DFT results

We ran MEAM (force field) on hcp Mg [P63/mmc] (+3% biaxial strain in the (0001) plane) and found that its strain energy is 8.788 meV/atom and its average in-plane stress (tensile positive) is 1.889 GPa.